DFT results

formula	symmetry	case	theory	result
SnMnCa	P4/nmm	with the lattice vectors of CaRhSn	hybrid DFT (HSE06)	frequency of the lowest Γ-point optical mode (negative values denote imaginary frequencies) 90.88 cm-1
Zn2Hg3MgS2Se4	P1	-	evGW0@PBEsol	theoretical bandgap 0.9 eV
In8AuPd6	R-3	-	DFT (r2SCAN)	ΔHf -0.5 eV per atom
GaIrRuY2	Imm2	-	DFT (r2SCAN)	C11 177 GPa; C12 86.1 GPa; C13 129 GPa; C22 176 GPa; C23 73.0 GPa; C33 214 GPa